PBEsol run on V3CaO8 in C2/m, No. 12 finished: net magnetic moment = 1.00 μB per formula unit
PBEsol run on Ir7Fe in Fm-3m, No. 225 (remark: not the ground state) finished: net magnetic moment = 3.15 μB per formula unit
HSE06 run on Fe4UC4 in I4/m, No. 87 (remark: another spin order may be lower) finished: net magnetic moment = 11.97 μB per formula unit
r2SCAN-L run on Cr3Ge in Fm-3m, No. 225 (remark: another spin order may be lower) finished: net magnetic moment = 1.99 μB per formula unit